Within r²SCAN0, Heusler Ru2MnSi in Fm-3m is found to have a cell volume V (Z = 4) of 202.9 Å³ and a volume per atom of 12.68 Å³.

Within DFT-LDA, Ga2Ir in P4/mmm is found to have a unit cell volume (Z = 1) of 50.81 Å³ and a volume per atom of 16.94 Å³.

Within HSE06+D3, ordered Si0.5Ge0.5S in C2 is found to have a unit cell volume (8 atoms) of 203.9 Å³ and a volume per atom of 25.49 Å³.

WTi3 in Cmmm was studied in r2SCAN meta-GGA, where its volume of the unit cell equals 133.2 Å³ and its number of formula units Z equals 2.

Within DFT-LDA, ScAlO3 in Pmc21 is found to have a volume of the unit cell of 97.78 Å³, a number of atoms in the cell of 10 and a volume per atom of 9.778 Å³.

FeSi in P6/mmm was studied in r2SCAN meta-GGA, where its volume of the unit cell (6 atoms) equals 77.64 Å³.

Within r2SCAN meta-GGA, beta-RuP4 is found to have a unit cell volume of 234.1 Å³, a number of formula units Z of 3 and a volume per atom of 15.61 Å³.

PbI2 in Fm-3m was studied in r²SCAN+rVV10, where its unit-cell volume equals 485.6 Å³ and its number of formula units Z equals 4.

PaIr3B2 in P6/mmm was studied in DFT (PBEsol), where its volume of the unit cell equals 79.68 Å³ and its number of atoms in the cell equals 6.

NbO2F in Imma was studied in DFT (PBEsol), where its cell volume equals 242.2 Å³, its number of atoms in the cell equals 16 and its volume per atom equals 15.14 Å³.

Within r²SCAN+D3(BJ), CdGa2O4 in R3m is found to have a volume of the unit cell (hexagonal axes) of 1906 Å³, a number of formula units Z of 24 and a volume per atom of 11.34 Å³.

Within MACE-MPA-0 (machine-learned potential), InGa3AlBP6 in P1 is found to have a unit cell volume (Z = 1) of 240.0 Å³ and a volume per atom of 20.00 Å³.

Within BEEF-vdW, Sr2RuAlO6 in Fm-3m (remark: not the ground state) is found to have a volume of the unit cell of 474.3 Å³ and a number of atoms in the cell of 40.

Within r2SCAN meta-GGA, TlHgNO3Cl2 in P63/mmc is found to have a unit cell volume of 320.4 Å³ and a number of atoms in the cell of 16.

rock-salt CaO in Fm-3m was studied in r2SCAN meta-GGA, where its cell volume (8 atoms) equals 110.2 Å³.

Within DFT-LDA, α-SnO in P4/nmm is found to have a unit cell volume (4 atoms) of 66.64 Å³ and a volume per atom of 16.66 Å³.

Nb3V3AlSn in R3 was studied in r2SCAN meta-GGA, where its unit cell volume (hexagonal axes, Z = 3) equals 391.2 Å³.

Within HSE06 hybrid DFT, SrHfPd2 in P4/mmm is found to have a unit-cell volume (4 atoms) of 87.84 Å³.

Within GFN1-xTB (tight binding), ZrSi7C8 in Pm is found to have a unit cell volume of 189.9 Å³, a number of formula units Z of 1 and a volume per atom of 11.87 Å³.

Within r2SCAN meta-GGA, Cu3In2 in Cmce is found to have a conventional cell volume of 324.3 Å³, a number of formula units Z of 4 and a volume per atom of 16.21 Å³.

Sn2GeSeTe2 in P3m1 was studied in PET-OMat-S (machine-learned potential), where its unit cell volume equals 180.2 Å³ and its number of formula units Z equals 1.

Within vdW-DF3-opt2, ArHgAs4O6 in P6/mmm is found to have a cell volume of 282.5 Å³ and a number of atoms in the cell of 12.

Within r2SCAN meta-GGA, TiNbMo2 in C2/m is found to have a unit cell volume (Z = 2) of 130.1 Å³.

Sc3Ga2N5 in I4/mmm was studied in PET-OMat-S+D3(BJ) (machine-learned potential), where its volume of the conventional unit cell equals 213.9 Å³, its number of formula units Z equals 2 and its volume per atom equals 10.70 Å³.